{"compound": "O6 Pb1 Sb1 Sr2", "space_group": "P2₁/c", "method": "r2SCAN+rVV10, from the Fermi surface", "mean plasma energy ħω_p [eV]": 2.25}
{"compound": "Mg4 Ni1 Sb1", "space_group": "Cmce", "method": "r2SCAN, from the Fermi surface", "mean plasma energy ħω_p [eV]": 4.17}